## cobalt monoboride (No. 62)
revTPSS results
Co spin magnetic moment m_s: 0.00 Bohr magnetons